We ran r2SCAN+rVV10 on LaAs (Pm-3m) and found that its magnetic moment is 0.00 μB/formula unit.

When ScTi2N2 (C2/m) is calculated with r2SCAN, the magnetic moment is 0.00 μB/formula unit.

We ran r2SCAN+U+rVV10 on FeNF2 (C2/m, monoclinic) and found that its magnetic moment is 4.0 μB/formula unit.

We ran r2SCAN+rVV10 on Zr2MnRb4Cl12 (R-3m, rhombohedral) (remark: the magnetic order is undecided) and found that its magnetic moment is 0.00 μB/formula unit.